DFT results

According to r²SCAN+rVV10, monoclinic LiCl·2H2O (space group P21/c, no. 14) has a magnitude of e²qQ/h at the Cl site of 2.92 MHz and a highest-frequency Cl NQR line of 1.47 MHz.
At the r²SCAN+U level, triclinic NbCrF6 (space group P-1, no. 2) shows a magnitude of e²qQ/h at the Nb site of 35.8 MHz and a highest-frequency Nb NQR line of 5.95 MHz.
At the r2SCAN level, tetragonal Zn4Ag3PdSr2 (space group P-4m2, no. 115) shows a magnitude of e²qQ/h at the Pd site of 75.4 MHz and a highest-frequency Pd NQR line of 22.6 MHz.
According to r²SCAN+rVV10, triclinic C15H9BrCl2O (space group P-1, no. 2) has a magnitude of e²qQ/h at the Br site of 554 MHz and a highest-frequency Br NQR line of 278 MHz.
According to r²SCAN+U, Ba2MnTaO6 (space group C2/c) has a magnitude of e²qQ/h at the Mn site of 30.5 MHz, a highest-frequency Mn NQR line of 8.91 MHz, a tantalum electric field gradient (Vzz) of 6.24 ×10²¹ V/m², an EFG asymmetry parameter η at the Ta site of 0.30, a magnitude of e²qQ/h at the Ta site of 478 MHz and a highest-frequency Ta NQR line of 101 MHz.
At the r²SCAN+U+rVV10 level, VHI4 (space group C2/c) shows a magnitude of e²qQ/h at the H site of 0.029 MHz and a highest-frequency H NQR line of 0.022 MHz.
At the r2SCAN level, orthorhombic Ga2ZnAg4 (space group Immm, no. 71) shows a magnitude of e²qQ/h at the Ga site of 14.2 MHz and a highest-frequency Ga NQR line of 7.30 MHz.
At the r2SCAN level, rhombohedral CuNi2Sr (space group R3m, no. 160) shows a magnitude of e²qQ/h at the Cu site of 31.0 MHz and a highest-frequency Cu NQR line of 15.5 MHz.
At the r2SCAN level, tetragonal AuNiMg2N (space group P4/mmm, no. 123) shows a magnitude of e²qQ/h at the Ni site of 4.75 MHz, a highest-frequency Ni NQR line of 2.37 MHz and a nitrogen electric field gradient (Vzz) of 0.01 ×10²¹ V/m².
According to r2SCAN, tetragonal RuYLa2Ba (space group P4/mmm, no. 123) has a magnitude of e²qQ/h at the Ru site of 66.5 MHz and a highest-frequency Ru NQR line of 19.9 MHz.
According to r²SCAN+rVV10, monoclinic VRbCsS3 (space group C2/m, no. 12) has a magnitude of e²qQ/h at the Rb site of 7.40 MHz, a highest-frequency Rb NQR line of 4.12 MHz, a vanadium electric field gradient (Vzz) of 5.57 ×10²¹ V/m², an EFG asymmetry parameter η at the V site of 0.62, a magnitude of e²qQ/h at the V site of 7.00 MHz and a highest-frequency V NQR line of 1.44 MHz.
According to r2SCAN, hexagonal AlZn2Mg3Y3 (space group P-62m, no. 189) has a magnitude of e²qQ/h at the Al site of 3.05 MHz and a highest-frequency Al NQR line of 0.915 MHz.